* Th2Zn17-type Y₂Fe₁₇N₃: r2SCAN minimum iron–nitrogen bond distance d_min 1.89 Å, Fe–Fe nearest-neighbor distance 2.41 Å, minimum yttrium–nitrogen bond distance d_min 2.51 Å
* La₄Co₃C₅ (No. 12): r2SCAN C–C nearest-neighbor distance 1.34 Å, minimum cobalt–carbon bond distance d_min 1.80 Å, minimum lanthanum–carbon bond distance d_min 2.57 Å
* Mg₃Pd₄In₂ (No. 164): r2SCAN minimum magnesium–palladium bond distance d_min 2.72 Å, minimum palladium–indium bond distance d_min 2.76 Å
* CoSO4·H2O (C2/c): r²SCAN+U minimum hydrogen–oxygen bond distance d_min 0.99 Å, minimum sulfur–oxygen bond distance d_min 1.47 Å, minimum cobalt–oxygen bond distance d_min 2.06 Å
* ScCu₈In₃ (No. 160): r2SCAN Cu–Cu nearest-neighbor distance 2.48 Å, minimum copper–indium bond distance d_min 2.90 Å, minimum scandium–copper bond distance d_min 2.91 Å
* Hf₄ZrTi₃ (No. 25): r2SCAN Ti–Ti nearest-neighbor distance 2.75 Å, minimum zirconium–titanium bond distance d_min 2.80 Å, minimum hafnium–titanium bond distance d_min 2.88 Å, minimum hafnium–zirconium bond distance d_min 3.04 Å
* NaCdZn2F7 (Imma): r2SCAN minimum zinc–fluorine bond distance d_min 2.00 Å, minimum cadmium–fluorine bond distance d_min 2.19 Å, minimum sodium–fluorine bond distance d_min 2.27 Å
* Au₈Zn₂Ga (No. 12): r2SCAN minimum gold–gallium bond distance d_min 2.60 Å, minimum gold–zinc bond distance d_min 2.65 Å
* Ir₂PtGe₄ (No. 12): r2SCAN minimum iridium–germanium bond distance d_min 2.37 Å, minimum platinum–germanium bond distance d_min 2.52 Å
* Ag2NpO4 (C2/m): r2SCAN minimum neptunium–oxygen bond distance d_min 1.92 Å, minimum silver–oxygen bond distance d_min 2.12 Å
* CaOs2P2 (I4/mmm): r2SCAN minimum osmium–phosphorus bond distance d_min 2.34 Å, minimum calcium–phosphorus bond distance d_min 3.17 Å
* Y₃Pt₂Au (No. 123): r2SCAN minimum yttrium–platinum bond distance d_min 3.01 Å, minimum yttrium–gold bond distance d_min 3.10 Å
* BaCuScS₃ (No. 63): r2SCAN minimum copper–sulfur bond distance d_min 2.30 Å, minimum scandium–sulfur bond distance d_min 2.59 Å, minimum barium–sulfur bond distance d_min 3.12 Å
* TaNb₅Sb₂ (No. 115): r2SCAN Nb–Nb nearest-neighbor distance 2.63 Å, minimum tantalum–niobium bond distance d_min 2.64 Å, minimum niobium–antimony bond distance d_min 2.95 Å
* Ca₂Rh₄GeP₃ (No. 115): r2SCAN minimum rhodium–phosphorus bond distance d_min 2.32 Å, minimum rhodium–germanium bond distance d_min 2.41 Å, minimum calcium–rhodium bond distance d_min 3.10 Å
* K3Sc2UTe6 (C2/m): r²SCAN+rVV10 minimum scandium–tellurium bond distance d_min 2.97 Å, minimum uranium–tellurium bond distance d_min 3.14 Å, minimum potassium–tellurium bond distance d_min 3.39 Å
* La₂Ir₄Ga₃Sb (No. 115): r2SCAN minimum iridium–gallium bond distance d_min 2.48 Å, minimum iridium–antimony bond distance d_min 2.59 Å, minimum lanthanum–iridium bond distance d_min 3.24 Å
* CaPbMgCl6 (P-31c): r²SCAN+rVV10 minimum magnesium–chlorine bond distance d_min 2.51 Å, minimum calcium–chlorine bond distance d_min 2.71 Å, minimum lead–chlorine bond distance d_min 2.90 Å
* Na₂TlTiBr₆ (No. 1): r²SCAN+U+rVV10 minimum titanium–bromine bond distance d_min 2.58 Å, minimum sodium–bromine bond distance d_min 2.87 Å, minimum thallium–bromine bond distance d_min 3.13 Å
* Nb₅VSb₂ (No. 115): r2SCAN minimum niobium–vanadium bond distance d_min 2.60 Å, Nb–Nb nearest-neighbor distance 2.62 Å, minimum niobium–antimony bond distance d_min 2.89 Å
* ScNiSn (No. 62): r2SCAN minimum nickel–tin bond distance d_min 2.52 Å, minimum scandium–nickel bond distance d_min 2.89 Å
* Ag₈Sn₃ (No. 12): r2SCAN minimum silver–tin bond distance d_min 2.91 Å, Ag–Ag nearest-neighbor distance 2.95 Å
* Ti₂SiSb₃ (No. 115): r2SCAN minimum silicon–antimony bond distance d_min 2.69 Å, minimum titanium–antimony bond distance d_min 2.81 Å, minimum titanium–silicon bond distance d_min 2.81 Å
* CaNi₂Sb (No. 166): r2SCAN minimum nickel–antimony bond distance d_min 2.50 Å, minimum calcium–nickel bond distance d_min 2.81 Å
* Cs₂PtH₄F₁₀ (No. 14): r2SCAN minimum hydrogen–fluorine bond distance d_min 0.96 Å, minimum platinum–fluorine bond distance d_min 1.94 Å, minimum cesium–fluorine bond distance d_min 3.09 Å
* MgAu₂Al (No. 123): r2SCAN minimum gold–aluminum bond distance d_min 2.79 Å, minimum magnesium–gold bond distance d_min 2.79 Å
* TlHP2O6 (P-1): r2SCAN minimum hydrogen–oxygen bond distance d_min 1.03 Å, minimum phosphorus–oxygen bond distance d_min 1.47 Å, minimum thallium–oxygen bond distance d_min 2.70 Å
* C5H6OS (P21/c): r²SCAN+rVV10 minimum carbon–hydrogen bond distance d_min 1.08 Å, minimum carbon–oxygen bond distance d_min 1.34 Å, minimum carbon–sulfur bond distance d_min 1.72 Å
* Rb₄Pd₃Br₁₀ (No. 139): r²SCAN+rVV10 minimum palladium–bromine bond distance d_min 2.57 Å, minimum rubidium–bromine bond distance d_min 3.40 Å
* NiPS (No. 14): r2SCAN minimum phosphorus–sulfur bond distance d_min 2.13 Å, minimum nickel–phosphorus bond distance d_min 2.28 Å
* Cs₂GeCl₅F (No. 107): r²SCAN+rVV10 minimum germanium–fluorine bond distance d_min 1.80 Å, minimum germanium–chlorine bond distance d_min 2.31 Å, minimum cesium–chlorine bond distance d_min 3.54 Å
* LaRhAl₄Si₂ (No. 123): r2SCAN Si–Si nearest-neighbor distance 2.32 Å, minimum rhodium–aluminum bond distance d_min 2.51 Å, minimum lanthanum–silicon bond distance d_min 3.22 Å